DFT results

- C$_{20}$H$_{8}$N$_{2}$S$_{4}$ in No. 4: optPBE-vdW hole mass (harmonic mean over directions) 4.570 m_e
- RbCaSbBr6 in P312: r²SCAN (remark: doubtful) hole mass (harmonic mean over directions) 8.607 m_e
- Sc₄SSeTe₄ in Pm: BEEF-vdW hole mass (harmonic mean over directions) 0.308 m_e
- MgTiO$_{3}$ (magnesium titanate) in No. 63: TPSS hole mass (harmonic mean over directions) 0.762 m_e
- Ga3AlAsSb3 in Pmm2: HLE17 (remark: doubtful: the gap is so narrow that the bands may be inverted) hole mass (harmonic mean over directions) 0.059 m_e
- BiNbO4 in Cmc21, +2% uniaxial strain along [010], other dimensions held: r²SCAN hole mass (harmonic mean over directions) 1.480 m_e, energy relative to the unstrained cell 1.625 meV/atom, uniaxial stress, positive in tension 2.302 GPa
- Ca$_{3}$S$_{2}$Se in No. 164: r²SCAN hole mass (harmonic mean over directions) 0.535 m_e
- Na$_{3}$BiS$_{4}$ in No. 121: mBEEF (remark: doubtful) hole mass (harmonic mean over directions) 2.287 m_e
- C$_{5}$H$_{9}$NO$_{6}$S in No. 2: r²SCAN+D3(BJ) (remark: doubtful) hole mass (harmonic mean over directions) 4.593 m_e
- RbCsAg$_{3}$AuSb$_{2}$ in No. 8: HISS+SOC (remark: doubtful) hole mass (harmonic mean over directions) 0.412 m_e
- Rb$_{2}$HgTe in No. 225: PBEsol hole mass (harmonic mean over directions) 0.619 m_e, shear modulus (Hill average) 9.02 GPa, Young's modulus (Hill average) 22.68 GPa, elastic constant C11 22.96 GPa, elastic constant C12 11.81 GPa
- LiMgFeO$_{3}$ in No. 44: r²SCAN (remark: doubtful) hole mass (harmonic mean over directions) 1.485 m_e
- C$_{2}$H$_{9}$N$_{5}$S$_{7}$ in No. 2: r²SCAN+D3(BJ) (remark: doubtful) hole mass (harmonic mean over directions) 2.735 m_e
- C$_{2}$H$_{8}$N$_{2}$ in No. 14: HSE06+D3 (remark: doubtful) hole mass (harmonic mean over directions) 1.478 m_e
- LuBiC$_{3}$N$_{6}$ in No. 146, biaxial ε$_{∥}$ = -1%, (0001) plane: PBEsol hole mass (harmonic mean over directions) 1.556 m_e, energy relative to the unstrained cell 0.976 meV/atom, mean in-plane stress, positive in tension -0.788 GPa
- Ac$_{2}$HfN$_{2}$S$_{2}$ in No. 139, uniaxially strained by +3% along [001], zero transverse strain: r²SCAN (remark: doubtful) hole mass (harmonic mean over directions) 0.385 m_e